Calculated properties

formula & space group & functional & remark & mixing enthalpy with respect to P63/mmc Al₂O₃ and P63/mmc In₂O₃ [meV/atom] \\
\hline
ordered Al₀.₅In₁.₅O₃ & Imm2, No. 44 & HSE06 hybrid DFT & doubtful: the cell and its end members may not have kept one structure & 159.4 \\